{"compound": "VCa₅O₆", "space_group": "C2/m", "method": "PBEsol+DMFT", "remark": "not the ground state", "maximum PM-phase persistent d-shell moment [μB]": 2.936, "maximum instantaneous local moment of a d shell [μB]": 3.005}
{"compound": "CrAs", "space_group": "P63/mmc", "method": "DFT (r2SCAN)", "EFG tensor eigenvalue V_zz for Cr [×10²¹ V/m²]": -0.79, "(V_xx − V_yy)/V_zz at the Cr site": 0.01, "magnitude of C_Q(Cr) [MHz]": 2.86, "highest ν_NQR(Cr) [MHz]": 1.43, "EFG tensor eigenvalue V_zz for As [×10²¹ V/m²]": 3.23, "(V_xx − V_yy)/V_zz at the As site": 0.00}